DFT-r2SCAN gives In1 Mg1 Rh1 (P4_2/mmc, no. 131) a permittivity at 633 nm (ε1) of -3.4 and a permittivity at 633 nm (ε2) of 7.7.

DFT-r2SCAN predicts that Fe1 Hf8 Sb5 Ti2 (I422, no. 97) has a states at the Fermi level per eV per atom of its element (Hf 5d) of 0.69, a states at the Fermi level per eV per atom of its element (Ti 3d) of 1.38, a states at the Fermi level per eV per atom of its element (Fe 3d) of 1.05, a states at the Fermi level per eV per atom of its element (Sb 5s) of 0.011 and a states at the Fermi level per eV per atom of its element (Sb 5p) of 0.080.

r2SCAN+rVV10 gives amorphous Hf63Zr27Y10 oxide (remark: a learned potential made the glass) a harmonic heat capacity (100 K) of 0.132 J/(g K), a harmonic heat capacity (150 K) of 0.198 J/(g K), a harmonic heat capacity (200 K) of 0.250 J/(g K), a harmonic heat capacity (250 K) of 0.289 J/(g K), a harmonic heat capacity (300 K) of 0.317 J/(g K) and a harmonic heat capacity (400 K) of 0.352 J/(g K).

DFT-r2SCAN predicts that NaSrGeNbO6 (R3) has a net magnetic moment of 0.0 μB per atom.

r2SCAN+rVV10 predicts that the anti-ThCr2Si2-type Gd2BiO2(001)/defect chalcopyrite ZnAl2Te4(100) interface has a shortest distance across of 3.03 Å and an interface dipole of -1.83 eV.

r2SCAN + spin-orbit coupling gives electrons as charge carriers in Ga1 P1 Pd5 (P4/mmm, no. 123) (remark: The undoped crystal's own electrons and holes change the coefficient by 10 μV/K or more up to 10²¹ per cm³ at 300 K, up to 10²¹ at 600 K and up to 10²¹ at 900 K, and the second set's often at heavier doping and lower temperature too. Those values hang on the overlap, and on giving electrons and holes the same relaxation time. r2SCAN can close a real gap) a Seebeck coefficient at 300 K (doping 1e+18 per cm³) of -2 μV/K, a Seebeck coefficient at 300 K (doping 1e+19 per cm³) of -2 μV/K, a Seebeck coefficient at 300 K (doping 1e+20 per cm³) of -3 μV/K and a Seebeck coefficient at 300 K (doping 1e+21 per cm³) of -4 μV/K.

r2SCAN+rVV10 gives Ta3TeI4Cl3 (P3m1) an electrons per atom (filled shells, Ta 5d) of 3.8, a band centre from the valence band top (filled shells, Ta 5d) of -2.38 eV, an electrons per atom (filled shells, Te 5s) of 1.8, a band centre from the valence band top (filled shells, Te 5s) of -10.85 eV, an electrons per atom (filled shells, Te 5p) of 4.1 and a band centre from the valence band top (filled shells, Te 5p) of -2.51 eV.

r2SCAN+U predicts that Bi1 Mn1 O6 Pa1 (P312, no. 149) has an electron mass (in the ab plane) of 6.9 m_e and an electron mass (along c) of 3.6 m_e.

r2SCANh gives MnV4O10 (C2) a largest atomic moment of 3.28 μB, a magnetisation of 0.54 T and a lead of parallel spins over the best other order of 2 meV per magnetic atom.

DFT-r2SCAN gives F1 O7 Sb3 (Cmmm, no. 65) a volume of 12 Å³ per atom.

r2SCANh gives Bi14 O24 W1 (P1, no. 1) a calculated least direct gap of 3.93 eV, a calculated band gap with spin-orbit coupling of 3.54 eV, a density of 8.71 g/cm³ and an energy above competing phases of 6 meV/atom.

DFT-r2SCAN predicts that Ag2 Cd1 Se4 Si1 (I-42m, no. 121) (+0.5% strain applied along the [001] axis) has a calculated smallest direct gap of 0.871 eV.

r2SCAN+rVV10 predicts that the Zn(0001)–AlF3(01−12) interface has a spacing of 2.54 Å.

DFT-r2SCAN gives Rh2 Ru1 Y3 (Cmmm, no. 65) a wavelength (dip in reflectance) of 420 nm and a reflectance (dip in reflectance) of 35 %.

r2SCAN with HSE06 band edges gives La_Ba in double perovskite Ba2TmNbO6 (remark: further charges may be stable) a unpaired electrons (charge +1) of 0.00 and a unpaired electrons (charge 0) of 1.

DFT-HSE06 predicts that Ba2 Br5 Cl1 In1 Tl1 (P1, no. 1) (with the lattice vectors of Sr2TlInBr5Cl) has a calculated band gap of 3.9 eV.

DFT-r2SCAN gives the ZrIr3/Ge(111) interface an interface energy of 0.76 J/m².

r2SCAN with HSE06 band edges predicts that F_S in Cu2 Rb1 S4 V1 (Ama2, no. 40) (site 4b, x/a = 0.25, y/b = 0.3, z/c = 0.51) (remark: further charges may be stable) has an emission width at 300 K (electron capture at charge +1) of 0.31 eV.

DFT-r2SCAN predicts that Al2 Au1 Ca1 Pt1 (P4/nmm, no. 129) has a plasma frequency of 5.13 eV, a rms Fermi velocity of 6.07 ×10⁵ m/s, a resistivity times mean free path of 12.2 ×10⁻¹⁶ Ω m², a lowest plasma frequency of 3.99 eV, a highest plasma frequency of 5.61 eV and a resistivity times mean free path along best axis of 10.1 ×10⁻¹⁶ Ω m².

r2SCAN+rVV10 gives At2 Au1 K5 O2 (Pbam, no. 55) an energy above hull of 0.0 meV/atom, a density of 5.02 g/cm³ and a formation energy with spin-orbit coupling of -1.285 eV/atom.

r2SCAN+U and HSE06 gives Fe1 In1 O6 Zn3 (R3m, no. 160) a strongest infrared line of 349 cm-1, a strongest infrared line's intensity of 1602 km/mol, a total infrared intensity of 6683 km/mol and a highest polar longitudinal frequency of 659 cm-1.

DFT-r2SCAN predicts that Ag1 Ni1 Sc3 (Fmmm, no. 69) has an interband ε2 (0.5 eV) of 89, an interband ε2 (0.75 eV) of 43, an interband ε2 (1 eV) of 35, an interband ε2 (1.25 eV) of 27, an interband ε2 (1.5 eV) of 20 and an interband ε2 (2 eV) of 11.

DFT-r2SCAN gives Be1 F4 Rb2 (Pnma, no. 62) an electrons per atom (filled shells, Rb 4p) of 5.9, a band centre from the valence band top (filled shells, Rb 4p) of -6.71 eV, an electrons per atom (filled shells, F 2p) of 5.7 and a band centre from the valence band top (filled shells, F 2p) of -1.03 eV.

DFT-r2SCAN gives B1 O3 S3 Sm3 (P-1, no. 2) an electron mass (at 11° from b) of 0.40 m_e, an electron mass (at 11° from the normal to the bc plane) of 0.44 m_e and an electron mass (along c) of 14 m_e.